{"compound": "Zr6Ti12O", "space_group": "R-3m", "method": "r²SCAN", "imaginary part of the dielectric constant due to interband transitions at 3 eV": 17, "imaginary part of the dielectric constant due to interband transitions at 5 eV": 7.0}
{"compound": "HfRhCuZn", "space_group": "I-4m2", "method": "r²SCAN", "free-carrier plasma frequency [eV]": 2.50, "rms electron group velocity at EF [×10⁵ m/s]": 3.96, "ρ0 × λ [×10⁻¹⁶ Ω m²]": 35.4, "minimum plasma frequency [eV]": 1.37, "maximum plasma energy ħω_p [eV]": 2.90, "resistivity × MFP along the best axis [×10⁻¹⁶ Ω m²]": 27.5}